First-principles data

At the r2SCAN+U shifted to the HSE06 gap level, Sr2TmWO6 (C2/m) (remark: 4f levels left out) shows a calculated absorption onset relative to the band gap of 1.59 eV, a direct absorption onset at α = 10 μm⁻¹ of 2.88 eV, a direct absorption coefficient at 589 nm of 0.26 per μm and an ideal solar cell efficiency for a 0.5 μm thick absorber with direct absorption only of 7.4 %.
According to DFT-HSE06, Ag1 B1 C4 N4 (P-43m, cubic) has a strong-absorption onset (α = 10 μm⁻¹) of 6.118 eV, a 589 nm reflectivity of 4.639 %, a real refractive index (589 nm) of 1.549, an imaginary part of the refractive index at 589 nm of 0.000, a real refractive index (193 nm) of 1.883 and an imaginary part of the refractive index at 193 nm of 0.464.
According to HSE06 with spin–orbit coupling, n-type conduction in F6 Li2 Zr1 (C2/c, monoclinic) (remark: The electrons are so heavy that they may hop rather than move in bands, which the calculation assumes) has a thermopower at 600 K for a doping level of 1e+18 cm⁻³ of -814 μV/K, a thermopower at 600 K for a doping level of 1e+19 cm⁻³ of -615 μV/K, a thermopower at 600 K for a doping level of 1e+20 cm⁻³ of -416 μV/K and a thermopower at 600 K for a doping level of 1e+21 cm⁻³ of -214 μV/K.
At the DFT-r2SCAN level, Ba2SrGa2 (P-3m1) shows an average atomic basin volume of barium from Bader analysis of 36.7 Å^3, an average atomic basin volume of strontium from Bader analysis of 25.9 Å^3 and an average atomic basin volume of gallium from Bader analysis of 46.6 Å^3.